Computed values

ordered Mg<sub>0.5</sub>Hg<sub>0.5</sub>Se in No. 115, vacancy on the magnesium sublattice, in the growth that favours it most by r²SCAN+rVV10 with HSE06 band edges (remark: further charges may be stable) -> formation energy (E<sub>F</sub> = E<sub>g</sub>/2) 1.69 eV
CaAs in No. 189, vacancy on the calcium sublattice, site 3g at 0.65 0 0.5, in the growth that favours it most by r²SCAN+rVV10 with HSE06 band edges (remark: further charges may be stable) -> formation energy (E<sub>F</sub> = E<sub>g</sub>/2) 1.62 eV
ZnErCsSe<sub>3</sub> in No. 63, vacancy on the zinc sublattice, in the growth that favours it most by r²SCAN+rVV10 with HSE06 band edges -> formation energy (E<sub>F</sub> = E<sub>g</sub>/2) -0.06 eV
Zr<sub>2</sub>La<sub>2</sub>O<sub>7</sub> in No. 227, magnesium replacing lanthanum, in the growth that favours it most by r²SCAN with HSE06 band edges (remark: further charges may be stable) -> formation energy (E<sub>F</sub> = E<sub>g</sub>/2) 0.51 eV
AlSr<sub>3</sub>Sb<sub>3</sub> in No. 64, lithium replacing strontium, site 8f at 0 0.19 0.15, in the growth that favours it most by r²SCAN+rVV10 with HSE06 band edges -> formation energy (E<sub>F</sub> = E<sub>g</sub>/2) 0.80 eV
ternary skutterudite Rh<sub>2</sub>Ge<sub>3</sub>Se<sub>3</sub>, phosphorus replacing selenium, site 18f at 0.02 0.19 0.33, in the growth that favours it most by r²SCAN with HSE06 band edges -> formation energy (E<sub>F</sub> = E<sub>g</sub>/2) -0.08 eV
Sr3Ga4O9 in P-1, interstitial Ga, in the growth that favours it most by r²SCAN with HSE06 band edges (remark: further charges may be stable) -> formation energy (E<sub>F</sub> = E<sub>g</sub>/2) 0.08 eV
GaZnAgTe<sub>3</sub> in No. 8, magnesium replacing gallium, in the growth that favours it most by r²SCAN+rVV10 with HSE06 band edges (remark: further charges may be stable) -> formation energy (E<sub>F</sub> = E<sub>g</sub>/2) 0.06 eV
SnPtSe in No. 29, fluorine replacing selenium, in the growth that favours it most by r²SCAN with HSE06 band edges (remark: further charges may be stable) -> formation energy (E<sub>F</sub> = E<sub>g</sub>/2) 1.08 eV
ZnAlPSe in R3m, Mg on Al's site, in the growth that favours it most by r²SCAN with HSE06 band edges (remark: further charges may be stable) -> formation energy (E<sub>F</sub> = E<sub>g</sub>/2) 0.69 eV
tetragonal BiOCl in P4/nmm, interstitial O, in the growth that favours it most by r²SCAN+rVV10 with HSE06 band edges -> formation energy (E<sub>F</sub> = E<sub>g</sub>/2) 2.39 eV
Bi<sub>2</sub>AgSe<sub>3</sub>Cl in No. 11, vacancy on the chlorine sublattice, in the growth that favours it most by r²SCAN+rVV10 with HSE06 band edges -> formation energy (E<sub>F</sub> = E<sub>g</sub>/2) 0.66 eV
MgBa<sub>2</sub>B<sub>6</sub>O<sub>12</sub> in No. 148, silicon replacing boron, in the growth that favours it most by r²SCAN with HSE06 band edges -> formation energy (E<sub>F</sub> = E<sub>g</sub>/2) 2.15 eV
SrZn<sub>2</sub>As<sub>2</sub>O<sub>8</sub> in No. 14, strontium antisite on the zinc site, site 4e at 0.43 0.07 0.72, in the growth that favours it most by r²SCAN with HSE06 band edges (remark: further charges may be stable) -> formation energy (E<sub>F</sub> = E<sub>g</sub>/2) 1.20 eV
ErMoO4Cl in C2/m, O on Cl's site, in the growth that favours it most by r²SCAN with HSE06 band edges -> formation energy (E<sub>F</sub> = E<sub>g</sub>/2) 2.14 eV
Y4Ga2O9 in P21/c, Ho on Y's site, site 4e at 0.24 0.62 0.72, in the growth that favours it most by r²SCAN with HSE06 band edges (remark: further charges may be stable) -> formation energy (E<sub>F</sub> = E<sub>g</sub>/2) 0.12 eV
orthorhombic SiP, arsenic replacing phosphorus, site 4a at 0 0.0 0.64, in the growth that favours it most by r²SCAN+rVV10 with HSE06 band edges -> formation energy (E<sub>F</sub> = E<sub>g</sub>/2) -0.01 eV
GeSiSe3 in C2/m, Al on Si's site, in the growth that favours it most by r²SCAN+rVV10 with HSE06 band edges (remark: further charges may be stable) -> formation energy (E<sub>F</sub> = E<sub>g</sub>/2) -0.19 eV
Al<sub>2</sub>La<sub>4</sub>O<sub>9</sub> in No. 14, nitrogen replacing oxygen, site 4e at 0.06 0.74 0.88, in the growth that favours it most by r²SCAN with HSE06 band edges -> formation energy (E<sub>F</sub> = E<sub>g</sub>/2) 1.44 eV
AgSnO(AsO4) in C2/c, F on O's site, site 4e at 0 0.08 0.25, in equilibrium with the phases into which the crystal would decompose by r²SCAN with HSE06 band edges -> formation energy (E<sub>F</sub> = E<sub>g</sub>/2) 0.11 eV
Rb<sub>2</sub>OHBr in No. 11, native hydrogen interstitial, in the growth that favours it most by r²SCAN+rVV10 with HSE06 band edges -> formation energy (E<sub>F</sub> = E<sub>g</sub>/2) 0.72 eV
half-Heusler NiScSb, arsenic replacing antimony, in the growth that favours it most by r²SCAN with HSE06 band edges -> formation energy (E<sub>F</sub> = E<sub>g</sub>/2) 0.22 eV
SrSeO<sub>3</sub> in No. 11, native strontium interstitial, in the growth that favours it most by r²SCAN with HSE06 band edges (remark: further charges may be stable) -> formation energy (E<sub>F</sub> = E<sub>g</sub>/2) 3.80 eV
Cu2HgSiSe3S in Cm, F on S's site, in the growth that favours it most by r²SCAN with HSE06 band edges -> formation energy (E<sub>F</sub> = E<sub>g</sub>/2) 1.09 eV